Calculated properties

Within DFT-PBEsol, monoclinic Hf1 N1 Ti1 (space group P2/m) is found to have a unit cell volume (6 atoms) of 81.67 Å³. orthorhombic Li2 Mg1 (space group Cmcm) was studied in PET-MAD-S 1.6 (machine-learned potential), where its unit cell volume (Z = 4) equals 252.8 Å³. Within DFT-r2SCAN, Li2Sc2STe3 (space group C2) is found to have a unit cell volume of 492.5 Å³ and a number of formula units Z of 2. bcc Fe (space group Im-3m) was studied in DFT-PBEsol, where its unit cell volume equals 21.96 Å³ and its number of atoms in the cell equals 2. Within optPBE-vdW, tetragonal As2 Cu4 Sc1 (space group P42/mnm) is found to have a unit cell volume (Z = 2) of 213.1 Å³ and a volume per atom of 15.22 Å³. Ba2Cr3NiAs4 (space group P-1) was studied in DFT-r2SCAN, where its unit cell volume equals 449.4 Å³ and its number of atoms in the cell equals 20. triclinic C13H17F2N5O2Pt (space group P-1) was studied in HSE06+D3(BJ), where its unit cell volume equals 767.2 Å³ and its number of formula units Z equals 2. hexagonal Ga2 Ge1 O6 Zn1 (space group P-6m2) was studied in DFT-r2SCAN, where its unit cell volume equals 108.3 Å³ and its number of formula units Z equals 1. monoclinic Ca1 I6 Mg1 Tl2 (space group Pm) was studied in r2SCAN+rVV10, where its unit cell volume equals 388.6 Å³ and its number of atoms in the cell equals 10. Tl2TeCl4I2 (space group I4/m) was studied in PET-OMat-S (machine-learned potential), where its unit cell volume (18 atoms) equals 653.8 Å³. tetragonal Nb2 Pt1 (space group P4/nmm) was studied in PET-OMAD-S (machine-learned potential), where its unit cell volume (6 atoms) equals 101.1 Å³. Within r2SCAN+U, tetragonal Cr1 O6 Rh1 Sn1 (space group P42nm) is found to have a unit cell volume (18 atoms) of 193.0 Å³.